Simulation summary

With r2SCAN+rVV10, we obtain for Gd₂SiAt₂ (No. 164) a ΔE_hull of 0.0 meV atom⁻¹, a density of 7.34 g cm⁻³ and a formation energy with SOC of -1.059 eV per atom.
Calculations on NiPdPt₄ intermetallic (No. 123) with r2SCAN yield an unscreened plasma frequency of 6.86 eV, an RMS Fermi velocity of 4.94 ×10⁵ m/s, a product of resistivity and mean free path of 6.14 ×10⁻¹⁶ Ω m², a minimum unscreened plasma frequency of 6.12 eV, a Drude plasma energy (maximum over directions) of 7.20 eV and a ρλ along the most favorable axis of 5.67 ×10⁻¹⁶ Ω m².
Calculations on the titanium zinc boride Ti₃ZnB₄ (No. 47) with r2SCAN yield a cell volume per atom of 10.1 Å3/atom.
With HSE06, we obtain for the cerium silver fluoride CeAg₃F₈ (No. 166) a calculated E_g (one spin channel) of 2.80 eV.
With HISS, we obtain for C10F8 (P21/c) (remark: doubtful) a m_h* (harmonic average over directions) of 6.228 mₑ.
With HSE06, we obtain for the Si-O pair (Si(Hf)–Oᵢ) in m-HfO₂ (remark: some electrons of Si_Hf–O_i(-4) may be the host's own; Si_Hf–O_i(-4) may not be converged) a transition level (2-/4-) above E_v of 5.34 eV and a transition level (2-/4-) below E_c of 0.34 eV.
Calculations on the thallium silver copper iodide Tl₂AgCuI₄ (No. 121) with r2SCAN+rVV10 yield a ΔE_hull of 21 meV atom⁻¹, a cohesive energy of 2.70 eV per atom, a density of 7.09 g cm⁻³ and a formation energy with SOC of -0.419 eV per atom.
Calculations on Nb₁₂PtAu₃ intermetallic (No. 47) with r2SCAN yield a niobium 4d density of states at the Fermi energy per eV per niobium atom of 1.68, a platinum 5d density of states at the Fermi energy per eV per platinum atom of 0.52 and a gold 5d density of states at the Fermi energy per eV per gold atom of 0.33.